First-principles data

According to r2SCAN+rVV10, Sr6Mg2Sb2Te5 in R-3m, No. 166 has a modulus of rigidity of 25 GPa and a modulus of elasticity in tension of 62 GPa. At the r²SCAN level, Nb4Cu3 in P6/mmm, No. 191 shows a modulus of rigidity of 71.4 GPa, a modulus of elasticity in tension of 189 GPa, a Poisson's ratio of 0.33, a ρ_calc of 8.78 g/cm3, an incompressibility K of 180 GPa and a universal elastic anisotropy index of 0.50. At the r²SCAN level, Mg4Pd2Au3 in C2/m, No. 12 shows a modulus of rigidity of 39.0 GPa, a modulus of elasticity in tension of 104 GPa, a Poisson's ratio of 0.34, a ρ_calc of 9.99 g/cm3, an incompressibility K of 106 GPa and a universal elastic anisotropy index of 1.7. At the r²SCAN level, Zr6SnO2F22 in P6_3mc, No. 186 shows a modulus of rigidity of 50.1 GPa, a modulus of elasticity in tension of 132 GPa, a Poisson's ratio of 0.31, a ρ_calc of 5.03 g/cm3, an incompressibility K of 118 GPa and a universal elastic anisotropy index of 0.96.